{"compound": "Ir2Sb", "space_group": "Fm-3m", "method": "DFT (PBE)", "volume of the conventional unit cell [Å³]": 225.0, "number of formula units Z": 4}
{"compound": "rock-salt titanium(III) nitride", "method": "rSCAN", "volume of the conventional unit cell [Å³]": 75.73, "number of atoms in the cell": 8}
{"compound": "CuMnGaSe3", "space_group": "Cm", "method": "DFT (r2SCAN)", "volume of the conventional unit cell (12 atoms) [Å³]": 274.2}
{"compound": "ScGaO3", "space_group": "R3c", "method": "MACE-MPA-0 (machine-learned potential)", "volume of the conventional unit cell (hexagonal axes, 30 atoms) [Å³]": 328.6}
{"compound": "NaCr2Te4", "space_group": "R-3m", "method": "r²SCAN+rVV10", "volume of the conventional unit cell (hexagonal axes) [Å³]": 543.7, "number of atoms in the cell": 21, "volume per atom [Å³]": 25.89}
{"compound": "Zn6SeS2Te3", "space_group": "P31m", "method": "r²SCAN+SOC", "volume of the conventional unit cell [Å³]": 294.0, "number of atoms in the cell": 12, "volume per atom [Å³]": 24.50}
{"compound": "L12 MnPt3", "space_group": "Pm-3m", "method": "DFT (r2SCAN)", "volume of the conventional unit cell [Å³]": 59.84, "number of atoms in the cell": 4}
{"compound": "Sc4ZrAg5", "space_group": "P4/mmm", "method": "PET-OMat-S (machine-learned potential)", "volume of the conventional unit cell (Z = 1) [Å³]": 203.2}